Calculated properties

Task: estimate the PBEsol+DMFT result for Ti₆GaSi [Pm3̄].
Answer: electronic heat capacity coefficient 33.704 mJ/(mol K²)

Task: estimate the r2SCAN result for ScCuGe [P6̄2m].
Answer: E_hull 0.0 meV per atom, atomisation energy per atom 4.64 eV/atom, density of states at the Fermi level 0.15 per eV per atom, Sommerfeld parameter γ from the bare DOS at EF 1.05 mJ/(mol K²) and calculated density 6.23 g/cm^3

Task: estimate the PBEsol+DMFT result for IrCoCuAl [F4̄3m].
Answer: electronic heat capacity coefficient 18.608 mJ/(mol K²)

Q: What does PBEsol+DMFT give for Y₂NiGa [P4/mmm]?
A: The electronic heat capacity coefficient is 6.880 mJ/(mol K²).

Q: What does r2SCAN give for TmPd₂Si₂ [I4/mmm]?
A: The CV at 50 K is 37.5 J/(mol K), the CV at 100 K is 73.0 J/(mol K), the CV at 200 K is 103.5 J/(mol K), the CV at 298 K is 114.0 J/(mol K), the CV at 600 K is 122.0 J/(mol K) and the CV at 1000 K is 123.5 J/(mol K).

Task: estimate the r2SCAN result for FrHg3F9 [P6/mmm].
Answer: E_hull 27 meV per atom, density of states at the Fermi level 0.31 per eV per atom, Sommerfeld parameter γ from the bare DOS at EF 9.4 mJ/(mol K²), calculated density 6.55 g/cm^3 and DFT+SOC formation energy -1.621 eV/atom

Task: estimate the r2SCAN+rVV10 result for Te₃Se₄ [C2/m].
Answer: E_hull 127 meV per atom, atomisation energy per atom 2.51 eV/atom, density of states at the Fermi level 0.29 per eV per atom, Sommerfeld parameter γ from the bare DOS at EF 4.76 mJ/(mol K²), calculated density 5.48 g/cm^3 and DFT+SOC formation energy 0.112 eV/atom

Q: What does r2SCAN give for Nb2Co2GaBi [I-42d]?
A: The CV at 50 K is 30.6 J/(mol K), the CV at 100 K is 84.0 J/(mol K), the CV at 200 K is 126.6 J/(mol K), the CV at 298 K is 138.6 J/(mol K), the CV at 600 K is 147.0 J/(mol K) and the CV at 1000 K is 148.8 J/(mol K).

Task: estimate the r2SCAN result for LaPd₂In [Pmma].
Answer: E_hull 15 meV per atom, atomisation energy per atom 4.47 eV/atom, density of states at the Fermi level 0.39 per eV per atom, Sommerfeld parameter γ from the bare DOS at EF 3.68 mJ/(mol K²) and calculated density 8.74 g/cm^3

Task: estimate the r2SCAN+rVV10 result for In₂TeS₅ [P1].
Answer: 50 K vibrational entropy 51.2 J/(mol K), 100 K vibrational entropy 113.6 J/(mol K), 200 K vibrational entropy 213.6 J/(mol K), 298 K vibrational entropy 283.2 J/(mol K), 600 K vibrational entropy 416.0 J/(mol K) and 1000 K vibrational entropy 516.8 J/(mol K)

Task: estimate the r2SCAN result for cobalt-boron-phosphorus-carbon amorphous alloy (82 at.% Co, 6 at.% B, 5 at.% P and 7 at.% C) (remark: a learned potential made the glass).
Answer: vibrational entropy at 300 K 3.24 k_B per atom and E_ZPE 44.6 meV per atom

Q: What does r2SCAN give for Ti₃Co₂Al₃ [P6̄2m]?
A: The E_hull is 77 meV per atom, the atomisation energy per atom is 4.73 eV/atom, the density of states at the Fermi level is 0.41 per eV per atom, the Sommerfeld parameter γ from the bare DOS at EF is 7.68 mJ/(mol K²) and the calculated density is 4.86 g/cm^3.

Q: What does r2SCAN give for Ta₄Nb₂C₃As₃ [C2/c]?
A: The E_hull is 16 meV per atom, the atomisation energy per atom is 7.05 eV/atom, the density of states at the Fermi level is 0.30 per eV per atom, the Sommerfeld parameter γ from the bare DOS at EF is 8.4 mJ/(mol K²), the calculated density is 11.35 g/cm^3 and the DFT+SOC formation energy is -0.697 eV/atom.

Q: What does PBEsol+DMFT give for CoFe [R3̄m]?
A: The electronic heat capacity coefficient is 20.80 mJ/(mol K²).

Q: What does r2SCAN give for Fe₃CuSb₈ [P2/m]?
A: The E_hull is 81 meV per atom, the atomisation energy per atom is 3.11 eV/atom, the density of states at the Fermi level is 0.35 per eV per atom, the Sommerfeld parameter γ from the bare DOS at EF is 10.0 mJ/(mol K²), the calculated density is 7.80 g/cm^3 and the DFT+SOC formation energy is 0.082 eV/atom.

Task: estimate the PBEsol+DMFT result for Mg₃Sc₂Fe [P4/mmm].
Answer: electronic heat capacity coefficient 7.836 mJ/(mol K²)

Q: What does r2SCAN give for KZnB3O6 [P-1]?
A: The 50 K vibrational entropy is 15 J/(mol K), the 100 K vibrational entropy is 53 J/(mol K), the 200 K vibrational entropy is 121 J/(mol K), the 298 K vibrational entropy is 178 J/(mol K), the 600 K vibrational entropy is 316 J/(mol K) and the 1000 K vibrational entropy is 439 J/(mol K).

Q: What does r2SCAN give for TaWIr₆ [P6̄m2]?
A: The E_hull is 0.0 meV per atom, the atomisation energy per atom is 7.89 eV/atom, the density of states at the Fermi level is 0.42 per eV per atom, the Sommerfeld parameter γ from the bare DOS at EF is 7.84 mJ/(mol K²), the calculated density is 21.55 g/cm^3 and the DFT+SOC formation energy is -0.555 eV/atom.

Q: What does r2SCAN give for LaCu₂P₂ [I4/mmm]?
A: The E_hull is 0.0 meV per atom, the atomisation energy per atom is 4.53 eV/atom, the density of states at the Fermi level is 0.30 per eV per atom, the Sommerfeld parameter γ from the bare DOS at EF is 3.55 mJ/(mol K²) and the calculated density is 6.38 g/cm^3.

Task: estimate the PBEsol+DMFT result for Cr₂Al [P3̄m1].
Answer: electronic heat capacity coefficient 6.306 mJ/(mol K²)

Task: estimate the PBEsol+DMFT result for TaRh [P2/m].
Answer: electronic heat capacity coefficient 5.114 mJ/(mol K²)

Q: What does r2SCAN give for TmMn6Sn6 [P6/mmm]?
A: The E_hull is 0.0 meV per atom, the density of states at the Fermi level is 0.51 per eV per atom, the Sommerfeld parameter γ from the bare DOS at EF is 15.7 mJ/(mol K²), the calculated density is 8.09 g/cm^3, the total magnetization excluding 4f moments is 0.00 μB per formula unit and the DFT+SOC formation energy is -0.178 eV/atom.

Q: What does PBEsol+DMFT give for Cr3Ge [Pm-3n]?
A: The electronic heat capacity coefficient is 9.136 mJ/(mol K²).

Q: What does r2SCAN give for URuH5 [Immm]?
A: The E_hull is 0.0 meV per atom, the atomisation energy per atom is 3.67 eV/atom, the density of states at the Fermi level is 0.34 per eV per atom, the Sommerfeld parameter γ from the bare DOS at EF is 5.67 mJ/(mol K²), the calculated density is 9.38 g/cm^3 and the DFT+SOC formation energy is -0.318 eV/atom.